r²SCAN run on low-temperature Ni3Sn2 finished: volume of the unit cell (Z = 4) = 297.0 Å³, volume per atom = 14.85 Å³
r2SCAN+rVV10 run on Bi2Ge2S5 (No. 62) finished: unit cell volume (Z = 4) = 821.2 Å³, volume per atom = 22.81 Å³
PET-OMat-S (machine-learned potential) run on ScBi2TiO6 (R3) finished: volume of the conventional unit cell (hexagonal axes, 30 atoms) = 398.4 Å³
LDA run on MgPd2Zn (No. 123) finished: unit cell volume = 56.67 Å³, number of formula units Z = 1, volume per atom = 14.17 Å³
HSE06+D3 run on HgSO4 (Pmn21) finished: cell volume V = 151.6 Å³, number of formula units Z = 2, volume per atom = 12.63 Å³
GGA-PBEsol run on CuCd2GaS4 (No. 31) finished: volume of the unit cell = 341.8 Å³, number of formula units Z = 2
r²SCAN run on La3LuS4F4 (No. 44) finished: unit cell volume = 449.7 Å³, number of atoms in the cell = 24, volume per atom = 18.74 Å³
OFR2 run on Ca2AgIn (No. 123) finished: unit cell volume (Z = 1) = 103.7 Å³
r²SCAN run on Na3TlF7 (Cm) finished: unit cell volume (22 atoms) = 298.1 Å³
GGA-PBE run on polar orthorhombic ZrO2 finished: volume of the unit cell = 138.1 Å³, number of formula units Z = 4
r²SCAN run on V2CrFe (No. 225) finished: unit cell volume (Z = 4) = 188.1 Å³
GGA-PBE run on Ir2GeSi (No. 25) finished: unit-cell volume = 58.05 Å³, number of formula units Z = 1, volume per atom = 14.51 Å³
r²SCAN run on TcCuAl2 (No. 225) finished: volume of the unit cell (Z = 4) = 212.8 Å³
optPBE-vdW run on Zr4PtCu (No. 65) finished: unit cell volume = 240.3 Å³, number of atoms in the cell = 12, volume per atom = 20.03 Å³
HSE run on Nb2Cu (Fmmm) finished: volume of the unit cell = 191.9 Å³, number of formula units Z = 4, volume per atom = 15.99 Å³
SevenNet-0 (machine-learned potential) run on VMo2N3 (No. 187) finished: cell volume V = 116.4 Å³, number of formula units Z = 2
r2SCAN+rVV10 run on Cs2NaGaCl6 (No. 164) finished: volume of the conventional unit cell = 282.2 Å³, number of formula units Z = 1
GGA-PBEsol run on LiCuO (No. 63) finished: unit cell volume (Z = 4) = 150.0 Å³
r²SCAN run on V3Cr (P4/mmm) finished: cell volume V (4 atoms) = 50.85 Å³
r²SCAN run on ZnIn2SnN4 (Cmc21) finished: cell volume V (Z = 4) = 464.0 Å³
Stillinger-Weber (force field) run on Hg5Zn2Te7 (No. 119) finished: unit-cell volume = 898.0 Å³, number of formula units Z = 2
optB88-vdW run on USi2 (No. 141) finished: cell volume = 220.2 Å³, number of formula units Z = 4
GGA-PBEsol run on KCuC2 (No. 131) finished: volume of the unit cell = 177.9 Å³, number of atoms in the cell = 8
r²SCAN run on rock-salt ThC (Fm-3m) finished: unit cell volume (8 atoms) = 154.3 Å³